1. SrTiO3/CaZr0.75Hf0.25O3 on SrTiO3(001): a dielectric-dependent hybrid with spin–orbit coupling (remark: this method failed a lab check: barrier for electrons) barrier height for electrons going from SrTiO3 to CaZr0.75Hf0.25O3 2.211 eV